Computed values

Task: estimate the DFT-r2SCAN result for Zn2Sn3O8 (C2/m, No. 12).
Answer: one-dimensional rms displacement of Zn atoms at 298 K 0.080 Å, one-dimensional rms displacement of Sn atoms at 298 K 0.067 Å and one-dimensional rms displacement of O atoms at 298 K 0.078 Å

Task: estimate the DFT-r2SCAN result for Sr-åkermanite (distrontium magnesium disilicate) (P-421m, No. 113).
Answer: one-dimensional rms displacement of Sr atoms at 298 K 0.087 Å, one-dimensional rms displacement of Mg atoms at 298 K 0.078 Å, one-dimensional rms displacement of Si atoms at 298 K 0.070 Å and one-dimensional rms displacement of O atoms at 298 K 0.094 Å

Task: estimate the DFT-r2SCAN result for Nd2Cu(SO4)2(TeO3)2 (P-1, No. 2).
Answer: one-dimensional rms displacement of Nd atoms at 298 K 0.082 Å, one-dimensional rms displacement of Cu atoms at 298 K 0.090 Å, one-dimensional rms displacement of Te atoms at 298 K 0.085 Å, one-dimensional rms displacement of S atoms at 298 K 0.087 Å and one-dimensional rms displacement of O atoms at 298 K 0.112 Å

Q: What does r²SCAN+rVV10 give for tricalcium diphosphide (C2/m, No. 12)?
A: The one-dimensional rms displacement of Ca atoms at 298 K is 0.109 Å and the one-dimensional rms displacement of P atoms at 298 K is 0.105 Å.

Q: What does DFT-r2SCAN give for Zr11Os4 (Fm-3m, No. 225)?
A: The one-dimensional rms displacement of Zr atoms at 298 K is 0.086 Å and the one-dimensional rms displacement of Os atoms at 298 K is 0.073 Å.

Task: estimate the DFT-r2SCAN result for MgSbF5 (P21/c, No. 14).
Answer: one-dimensional rms displacement of Mg atoms at 298 K 0.091 Å, one-dimensional rms displacement of Sb atoms at 298 K 0.088 Å and one-dimensional rms displacement of F atoms at 298 K 0.128 Å

Q: What does DFT-r2SCAN give for RbTlMgF4 (I4mm, No. 107)?
A: The one-dimensional rms displacement of Rb atoms at 298 K is 0.121 Å, the one-dimensional rms displacement of Tl atoms at 298 K is 0.132 Å, the one-dimensional rms displacement of Mg atoms at 298 K is 0.095 Å and the one-dimensional rms displacement of F atoms at 298 K is 0.126 Å.

Task: estimate the DFT-r2SCAN result for CuGeSiP3 (Cm, No. 8).
Answer: one-dimensional rms displacement of Cu atoms at 298 K 0.090 Å, one-dimensional rms displacement of Ge atoms at 298 K 0.078 Å, one-dimensional rms displacement of Si atoms at 298 K 0.077 Å and one-dimensional rms displacement of P atoms at 298 K 0.078 Å

Task: estimate the r²SCAN+rVV10 result for La2GeI2 (R-3m, No. 166).
Answer: one-dimensional rms displacement of La atoms at 298 K 0.093 Å, one-dimensional rms displacement of Ge atoms at 298 K 0.095 Å and one-dimensional rms displacement of I atoms at 298 K 0.119 Å

Task: estimate the r²SCAN+rVV10 result for europium dichloride (Pnma, No. 62).
Answer: one-dimensional rms displacement of Eu atoms at 298 K 0.120 Å and one-dimensional rms displacement of Cl atoms at 298 K 0.124 Å

Task: estimate the r²SCAN+rVV10 result for BaGa2Te4 (Cccm, No. 66).
Answer: one-dimensional rms displacement of Ba atoms at 298 K 0.130 Å, one-dimensional rms displacement of Ga atoms at 298 K 0.122 Å and one-dimensional rms displacement of Te atoms at 298 K 0.122 Å

Q: What does DFT-r2SCAN give for ScGaAl2S6 (C2/c)?
A: The one-dimensional rms displacement of Sc atoms at 298 K is 0.099 Å, the one-dimensional rms displacement of Ga atoms at 298 K is 0.131 Å, the one-dimensional rms displacement of Al atoms at 298 K is 0.092 Å and the one-dimensional rms displacement of S atoms at 298 K is 0.100 Å.